Calculated properties

We ran r²SCAN on Ni2PdB (Cmcm, orthorhombic) and found that its zz component of the Ni electric-field-gradient tensor in its principal axis system is -2.91 ×10²¹ V/m², its nickel electric field gradient (EFG) asymmetry parameter is 0.02, its modulus of the nickel nuclear quadrupole coupling e²Qq/h is 11.4 MHz, its position of the highest-frequency peak in the nickel NQR spectrum is 5.71 MHz, its zz component of the Pd electric-field-gradient tensor in its principal axis system is -1.12 ×10²¹ V/m² and its palladium electric field gradient (EFG) asymmetry parameter is 0.46. When Pb5SSeTe3 (R3m) is calculated with HSE, the calculated VBM–CBM gap is 1.0 eV. We ran r²SCAN on SrLa5 (P4/mmm, tetragonal) and found that its R at λ = 450 nm is 66 %, its R at λ = 550 nm is 64 %, its R at λ = 633 nm is 64 % and its R at λ = 650 nm is 64 %. When electrons in SrLa2O4 (Fd-3m) is calculated with r2SCAN+SOC, the maximum S²σ/τ at room temperature is 7.8 ×10¹⁰ W/(m K² s), the maximum S²σ/τ at 600 K is 25 ×10¹⁰ W/(m K² s) and the maximum S²σ/τ at 900 K is 45 ×10¹⁰ W/(m K² s). We ran r²SCAN on ThPb3 (Pm-3m, cubic) and found that its Drude plasma energy ħΩ_p is 6.49 eV, its √⟨v_F²⟩ is 7.66 ×10⁵ m/s and its product of resistivity and mean free path is 9.63 ×10⁻¹⁶ Ω m². When C4H8BF4N5 (P-1, triclinic) is calculated with r2SCAN+rVV10, the ΔEf is -0.9 eV atom⁻¹. We ran r²SCAN on a-Se68Ge16As9Si7 (remark: a learned potential made the glass) and found that its static dielectric constant ε0 is 7.58. When Ba3Mn2PuO9 (P-3m1, trigonal) is calculated with r2SCAN+U, the local magnetic moment on Mn is 3.02 μB and the local magnetic moment on Pu is 3.17 μB. We ran HSE on the BaZn2V2O8 (0001) surface (P-3, trigonal) (terminated by half a layer of Ba, with 3 O beneath, from the bulk band edges) and found that its surface EA is 0.8 eV. When Mg6AgSn5 (Cmmm, orthorhombic) is calculated with r²SCAN, the Drude plasma energy ħΩ_p is 5.94 eV, the √⟨v_F²⟩ is 9.09 ×10⁵ m/s, the product of resistivity and mean free path is 13.6 ×10⁻¹⁶ Ω m², the ωp,min is 5.62 eV, the maximum plasma frequency is 6.13 eV and the best-axis ρλ is 12.5 ×10⁻¹⁶ Ω m². We ran r²SCAN on Ca3Au4P2 (C2/m, monoclinic) and found that its zz component of the P electric-field-gradient tensor in its principal axis system is -5.55 ×10²¹ V/m² and its phosphorus electric field gradient (EFG) asymmetry parameter is 0.33. We ran r²SCAN on Sc6Ir5Ge (Immm, orthorhombic) and found that its bulk resistivity times mean free path along the axis where the product is largest is 25.2 ×10⁻¹⁶ Ω m². We ran r2SCAN+rVV10 on Na2TlYI6 (R3, rhombohedral) and found that its E_hull is 36 meV per atom, its E_coh per atom is 3.12 eV atom⁻¹, its D_calc is 4.56 g cm⁻³ and its SOC-corrected formation energy is -1.322 eV atom⁻¹. We ran r²SCAN on Ni4Cu3Ge (Pmma, orthorhombic) and found that its electronic density of states at the Fermi level N(EF) is 0.47 per eV per atom. We ran r2SCAN+rVV10 on SnTaSe4 (C2/c) and found that its calculated VBM–CBM gap is 0.0 eV. We ran r²SCAN on YNi2Sn (Pmma, orthorhombic) and found that its ΔEf is -0.5 eV atom⁻¹.